Formula & Space group & System & Theory & Result \\
\hline
Y5HgSe4 & I4/m & - & r2SCAN+rVV10 & real part of the dielectric function at 633 nm -1.8; imaginary part of the dielectric constant at a wavelength of 633 nm 11 \\
Sr2CuPdO4 & P4/mmm & - & r2SCAN+U & ΔE_hull 39 meV atom⁻¹; calculated density 6.23 g/cc \\
Sr₄SbAsN & Cmcm & - & r2SCAN+rVV10 & As NQCC (absolute value) 14.8 MHz; position of the highest-frequency peak in the arsenic NQR spectrum 7.48 MHz \\
Cd₄TeSe₃ & P4̄3m & Te-site vacancy, in the growth that favours it most & r2SCAN+rVV10 with HSE06 band edges & midgap formation energy 1.38 eV \\